Calculated properties

| Formula | Symmetry | Functional | Absorption cross section per unit volume of a small sphere in water from 400 to 700 nm [μm²/μm³] | Absorption cross section per unit volume of a small sphere in water from 700 to 1350 nm [μm²/μm³] |
|---|---|---|---|---|
| rhombohedral SrMg2Zn2Si2 | R-3m | r²SCAN | 11 | 7.8 |